With DFT-PBEsol, we obtain for fluorite calcium fluoride a unit cell volume (12 atoms) of 159.8 Å³.

With DFT-PBEsol, we obtain for N2NbNi (space group R-3m) a unit cell volume (hexagonal axes, 12 atoms) of 143.3 Å³.

With PET-MAD-S 1.6 (machine-learned potential), we obtain for C6Ta5Ti (space group Cmmm) a unit cell volume of 263.0 Å³ and a number of atoms in the cell of 24.

Calculations on Au5Mo (space group Cmmm) with DFT-r2SCAN (remark: not the ground state) yield a unit cell volume (Z = 2) of 211.1 Å³.

With PBE+D3(BJ), we obtain for O4Sn3Zn (space group I4mm) a unit cell volume of 273.3 Å³, a number of atoms in the cell of 16 and a volume per atom of 17.08 Å³.

Calculations on ClInO3Se (space group P21/m) with DFT-PBEsol yield a unit cell volume of 215.8 Å³ and a number of atoms in the cell of 12.

With DFT-r2SCAN, we obtain for K2Pt4S5Se (space group Cm) a unit cell volume of 565.9 Å³ and a number of atoms in the cell of 24.

Calculations on ClH4P (space group F-43m) with vdW-DF2 yield a unit cell volume of 397.9 Å³ and a number of atoms in the cell of 24.

With DFT-HSE06, we obtain for BaZn2O3 (space group Cmc21) a unit cell volume (24 atoms) of 361.0 Å³.

With PET-OMAD-S (machine-learned potential), we obtain for strontium disilicide (SrSi2) (space group R-3m) a unit cell volume (hexagonal axes, Z = 3) of 217.8 Å³.

Calculations on Al2SeTe (space group R3m) with DFT (LDA) yield a unit cell volume (hexagonal axes) of 319.9 Å³ and a number of atoms in the cell of 12.

Calculations on Ba2CdO3 (space group Immm) with r2SCAN+rVV10 yield a unit cell volume (Z = 2) of 222.8 Å³ and a volume per atom of 18.57 Å³.